Calculated properties

Task: estimate the r2SCAN+rVV10 result for a Ca (110) [Fm-3m]/CoGe2 (201) [Cmce] junction.
Answer: work of separation per unit area 2.12 J m⁻², shortest interatomic distance across the interface 2.51 Å and contact potential difference Φ(Ca) − Φ(CoGe2) -1.89 eV

Task: estimate the r2SCAN+rVV10 result for P4/mmm MnPd(101) on P42/m La2Pd2O5(110) (remark: this method failed a lab check: work of separation).
Answer: work of separation per unit area 1.70 J m⁻²